{"formula": "Ti3Ru intermetallic", "sg": "Immm", "xc": "r2SCAN+rVV10", "cell volume (8 atoms) [Å³]": 124.3}
{"formula": "KAuCl4 (potassium tetrachloroaurate(III))", "sg": "P2_1/c", "xc": "PET-OMat-S (machine-learned potential)", "unit cell volume (Z = 4) [Å³]": 751.5}
{"formula": "Y2PdAg intermetallic", "sg": "P2_1/m", "xc": "DFT (r2SCAN)", "cell volume V (8 atoms) [Å³]": 187.8}
{"formula": "Al5PAs3Sb", "sg": "Cm", "xc": "DFT (r2SCAN)", "unit cell volume [Å³]": 471.0, "number of formula units Z": 2}
{"formula": "LuGaO3", "sg": "Cm", "xc": "DFT-PBEsol", "cell volume V (Z = 4) [Å³]": 325.8}
{"formula": "CoNiAl2", "sg": "I4/mmm", "xc": "EAM (force field)", "unit cell volume [Å³]": 211.1, "number of formula units Z": 4}
{"formula": "cadmium gallium oxide (Cd3GaO4)", "sg": "I-42m", "xc": "DFT (r2SCAN)", "volume of the unit cell (Z = 2) [Å³]": 241.8}
{"formula": "Ag2Zn4AlGaSe8", "sg": "Amm2", "xc": "DFT (r2SCAN)", "cell volume [Å³]": 758.2, "number of formula units Z": 2}
{"formula": "tungsten iron boride (WFeB2)", "sg": "Pnma", "xc": "DFT (r2SCAN)", "unit cell volume [Å³]": 147.8, "number of atoms in the cell": 16}
{"formula": "ruthenium iridium phosphide (RuIrP)", "sg": "Pnma", "xc": "DFT-PBEsol", "cell volume V (12 atoms) [Å³]": 161.8, "volume per atom [Å³]": 13.48}
{"formula": "K2TeSe3", "sg": "P2_13", "xc": "r2SCAN+rVV10", "cell volume V (24 atoms) [Å³]": 803.8, "volume per atom [Å³]": 33.49}
{"formula": "molybdenum iridium boride (Mo2IrB2)", "sg": "P4/mbm", "xc": "DFT-PBE", "cell volume V (Z = 2) [Å³]": 113.6, "volume per atom [Å³]": 11.36}
{"formula": "cobalt ruthenium palladium silicide (CoRuPd2Si2)", "sg": "P-4m2", "xc": "DFT-PBEsol", "cell volume V (Z = 1) [Å³]": 80.01}
{"formula": "GaSF", "sg": "P3m1", "xc": "rVV10", "volume of the unit cell [Å³]": 58.97, "number of formula units Z": 1}
{"formula": "Ag5ZnAs", "sg": "P4/mmm", "xc": "HSE12s", "unit cell volume [Å³]": 132.1, "number of atoms in the cell": 7}
{"formula": "SrPtSb-type BaPtAs", "xc": "r2SCAN-L", "unit cell volume (3 atoms) [Å³]": 78.76}
{"formula": "H-type lanthanum disilicate", "sg": "P-1", "xc": "PET-MAD-S 1.6 (machine-learned potential)", "cell volume V (Z = 4) [Å³]": 578.8}
{"formula": "Lu2InH", "sg": "I-4m2", "xc": "DFT-PBE", "conventional cell volume [Å³]": 162.6, "number of formula units Z": 2}
{"formula": "4H-tin disulfide", "sg": "P6_3mc", "xc": "r2SCAN+D3(BJ)", "unit-cell volume (Z = 2) [Å³]": 137.9}
{"formula": "MnRu", "sg": "P4/mmm", "xc": "OFR2", "volume of the conventional unit cell [Å³]": 24.97, "number of formula units Z": 1}
{"formula": "Ba2Pd4P2SbAs", "sg": "I4mm", "xc": "DFT-PBEsol", "unit cell volume [Å³]": 431.2, "number of formula units Z": 2}
{"formula": "zirconium titanium oxide (Zr3TiO8)", "sg": "I-42m", "xc": "DFT (r2SCAN)", "volume of the unit cell [Å³]": 265.9, "number of atoms in the cell": 24}
{"formula": "WPtGe2", "sg": "Fm-3m", "xc": "DFT (r2SCAN)", "volume of the unit cell [Å³]": 241.1, "number of atoms in the cell": 16}
{"formula": "potassium lithium chromium fluoride (K2LiCrF6)", "sg": "Fm-3m", "xc": "r2SCAN+U", "volume of the conventional unit cell [Å³]": 500.8, "number of formula units Z": 4, "volume per atom [Å³]": 12.52}
{"formula": "Ir3RhCo4 intermetallic", "sg": "R3m", "xc": "DFT-PBEsol", "unit-cell volume (hexagonal axes) [Å³]": 299.0, "number of atoms in the cell": 24}
{"formula": "Pt5Zn3 intermetallic", "sg": "Pbam", "xc": "BEEF-vdW", "unit cell volume [Å³]": 243.8, "number of formula units Z": 2}
{"formula": "NaCl-type indium monotelluride", "xc": "DFT (LDA)", "conventional cell volume [Å³]": 227.5, "number of atoms in the cell": 8}
{"formula": "indium gallium aluminum antimonide (In2GaAl2Sb5)", "sg": "I-4m2", "xc": "PET-MAD-S 1.6 (machine-learned potential)", "unit-cell volume [Å³]": 630.1, "number of formula units Z": 2}
{"formula": "lithium iron tin oxide (LiFeSn2O6)", "sg": "R3", "xc": "hybrid DFT (HSE06)", "remark": "not the ground state", "unit-cell volume (hexagonal axes, Z = 3) [Å³]": 333.2}
{"formula": "tin lead silicide (Sn2PbSi)", "sg": "R3m", "xc": "PET-OMAD-S (machine-learned potential)", "unit-cell volume (hexagonal axes) [Å³]": 385.7, "number of formula units Z": 3, "volume per atom [Å³]": 32.14}
{"formula": "FeB (iron monoboride)", "sg": "P-6m2", "xc": "DFT (r2SCAN)", "volume of the conventional unit cell (Z = 1) [Å³]": 16.04, "volume per atom [Å³]": 8.018}
{"formula": "Mo4Re", "sg": "C2/m", "xc": "DFT-PBEsol", "volume of the unit cell (10 atoms) [Å³]": 151.9}